DFT results

According to HSE06+SOC, positive charge carriers (holes) in MoAgO3F [No. 11] has a Seebeck coefficient at 900 K (doping 1e+18 per cm³) of 857 μV/K, a Seebeck coefficient at 900 K (doping 1e+19 per cm³) of 658 μV/K, a Seebeck coefficient at 900 K (doping 1e+20 per cm³) of 460 μV/K and a Seebeck coefficient at 900 K (doping 1e+21 per cm³) of 261 μV/K.

At the AFQMC level, BeNaSb [No. 194] shows a cohesive energy of 2.794 eV/atom.

According to MACE-MPA-0 (machine-learned potential), ordered V2Si0.25Ge0.75 [No. 89] has a volume of 13.7 Å³ per atom.

According to PBE0, Al on Mg's site next to F on O's site in MgO [Fm-3m] has a binding energy (positive if they attract) (Al_Mg(+1) + F_O(+1) → Al_Mg–F_O(+2)) of -0.58 eV.

At the r2SCAN+rVV10 level, PuCa2TlCl8 [No. 10] shows a nearest neighbours (Ca–Cl) of 2.70 Å, a nearest neighbours (Pu–Cl) of 2.70 Å and a nearest neighbours (Tl–Cl) of 3.04 Å.

According to r²SCAN, Ba5CrN5 [C2/m] has a r2SCAN gap without the coupling of 0.23 eV.

At the r²SCAN level, YRuIn3 [Pm-3m] shows a density of states within about 0.4 eV of the Fermi level of 0.411 states/eV per atom.

At the PBEsol level, Fe4PdPt3 [I4/mmm] shows a lowest optical phonon at the zone centre (negative if imaginary) of 78.22 cm⁻¹.

At the r²SCAN level, NiMn3 [No. 139] shows a volume of 13.3 Å³ per atom.

According to r²SCAN, MnCoAl2 [P4/mmm] has an energy of the cheapest swap of two unlike atoms of 0.89 eV.

At the HSE06+SOC level, RhSiTe [P21/c] shows a undoped conductivity over relaxation time (best conducting, 600 K) of 0.0012 ×10¹⁸ per Ω m s, a undoped conductivity over relaxation time (best conducting, 900 K) of 0.055 ×10¹⁸ per Ω m s, a undoped conductivity over relaxation time (second, 600 K) of 0.00098 ×10¹⁸ per Ω m s, a undoped conductivity over relaxation time (second, 900 K) of 0.047 ×10¹⁸ per Ω m s, a undoped conductivity over relaxation time (third, 600 K) of 0.00065 ×10¹⁸ per Ω m s and a undoped conductivity over relaxation time (third, 900 K) of 0.032 ×10¹⁸ per Ω m s.

According to r2SCAN+rVV10, ScBr2I [C2/m] (on the lattice of TlBr2I) has a lowest optical phonon at the zone centre (negative if imaginary) of -174.4 cm⁻¹.

According to r²SCAN, CoMn3Hf2 [No. 166] has a formation energy of -0.21 eV per atom.

At the the study of a defect in HSE06 (with r2SCAN's lattice and size correction) level, As_i in AgAsS [No. 62] shows a defect's acceptor level by HSE06, above the valence-band top of 0.41 eV and a defect's deepest level by HSE06, from the nearer band edge of 0.18 eV.

At the r²SCAN level, the (11-21) surface of Zr3Co2CuAl3 [P-62m] (ending in 2 Co over 2 Zr) shows a work function of 3.98 eV.

At the r2SCAN+rVV10 level, C16H10CdN6S2 [No. 2] shows a mean Bader charge (Cd) of 1.28 e, a mean Bader charge (C) of 0.19 e, a mean Bader charge (N) of -0.94 e, a mean Bader charge (H) of 0.10 e and a mean Bader charge (S) of 0.14 e.

According to r²SCAN, the (100) surface of Pb4ZrTi3O12 [I4mm] (ending in ZrTi3O8 over Pb4O4, from the bulk band edges) has a surface ionization energy of 5.61 eV.

At the r2SCAN+rVV10 level, Zn2MgCl6 [No. 72] shows a nearest neighbours (Zn–Cl) of 2.26 Å and a nearest neighbours (Mg–Cl) of 2.35 Å.

According to r²SCAN, a nearest-neighbor V_Si–B_C pair in beta-silicon carbide (remark: B_C–v_Si(+1) can rearrange into a lower defect; v_Si can rearrange into a lower defect) has a binding energy (positive if they attract) (B_C(+1) + v_Si(0) → B_C–v_Si(+1)) of 1.67 eV.

According to r2SCAN+rVV10, C9H8BrN3O [No. 2] has an electrons per atom (filled shells, C 2p) of 2.8, a band centre from the valence band top (filled shells, C 2p) of -4.59 eV, an electrons per atom (filled shells, H 1s) of 0.7, a band centre from the valence band top (filled shells, H 1s) of -5.21 eV, an electrons per atom (filled shells, O 2p) of 4.6 and a band centre from the valence band top (filled shells, O 2p) of -2.90 eV.

According to r²SCAN, Al3AuCa3Ge2 [No. 189] has a bulk modulus of 69 GPa.

At the r²SCAN level, CrBeDy3S7 [No. 173] shows a mean phonon frequency (Dy) of 101 cm-1, a mean phonon frequency (Be) of 480 cm-1, a mean phonon frequency (Cr) of 232 cm-1 and a mean phonon frequency (S) of 250 cm-1.

According to SevenNet-0 (machine-learned potential), AlTl2LiCl6 [No. 225] has a shear modulus (Hill average) of 10.77 GPa, a Young's modulus (Hill average) of 28.35 GPa, an elastic constant C11 of 38.92 GPa, an elastic constant C12 of 19.15 GPa, an elastic constant C44 of 11.40 GPa and a Poisson's ratio (Hill average) of 0.316.

At the PBEsol level, the (110) surface of K2Li2SnTe4 [Fmm2] (4.3 Å film) shows a mean distance to the nearest neighbour of 2.916 Å, a distance between the film's outermost nuclei of 3.122 Å and a shortest distance between two atoms of 2.749 Å.

At the r²SCAN level, Ba2Ag4SbAs3 [P-4m2] shows a mean Bader charge (Ba) of 1.34 e, a mean Bader charge (Ag) of -0.09 e, a mean Bader charge (Sb) of -0.14 e and a mean Bader charge (As) of -0.73 e.

According to DD-RSH-CAM, O_i in m-zirconium dioxide has a transition level above valence band (+2/+1) of 1.64 eV, a transition level below conduction band (+2/+1) of 4.63 eV, a transition level above valence band (+1/0) of 1.69 eV, a transition level below conduction band (+1/0) of 4.59 eV, a transition level above valence band (0/-2) of 3.23 eV and a transition level below conduction band (0/-2) of 3.05 eV.

At the r²SCAN level, Ta5Si3B [No. 193] shows an absorption of a small sphere in water (400 to 700 nm) of 14 μm²/μm³ and an absorption of a small sphere in water (700 to 1350 nm) of 4.5 μm²/μm³.

According to r2SCAN with HSE06 band edges, V_Mg in ordered Mg0.5Hg0.5S [No. 156] (in the growth limit that most favours this defect) (remark: further charges may be stable) has a formation energy with Fermi level at valence band top (charge +4) of 0.89 eV, a formation energy with Fermi level at valence band top (charge +3) of 0.76 eV, a formation energy with Fermi level at valence band top (charge +2) of 0.53 eV, a formation energy with Fermi level at valence band top (charge +1) of 1.62 eV, a formation energy with Fermi level at valence band top (charge 0) of 2.14 eV and a formation energy with Fermi level at valence band top (charge -1) of 2.81 eV.

At the r2SCAN+U level, RhFeMgO4 [No. 91] (absolute temperature 300 K) shows a lattice thermal conductivity (a) of 24 W/(m K), a lattice thermal conductivity (b) of 24 W/(m K) and a lattice thermal conductivity (c) of 26 W/(m K).

At the r2SCAN with HSE06 band edges level, a film of LaTe on Ga2AsP(001) (remark: this method failed its lab check) shows an electron barrier of 0.90 eV and a hole barrier of 0.91 eV.

According to HSE06+SOC, conduction-band electrons in niobium tetratelluride [No. 124] has a Seebeck coefficient at 300 K (doping 1e+18 per cm³) of -7 μV/K, a Seebeck coefficient at 300 K (doping 1e+19 per cm³) of -7 μV/K, a Seebeck coefficient at 300 K (doping 1e+20 per cm³) of -6 μV/K and a Seebeck coefficient at 300 K (doping 1e+21 per cm³) of -5 μV/K.

According to r²SCAN, BeHfTe [P-3m1] has a density of 8.32 g/cm³, an energy above competing phases of 198 meV/atom, a cohesive energy of 4.60 eV/atom and a states at Fermi level of 0.60 per eV per atom.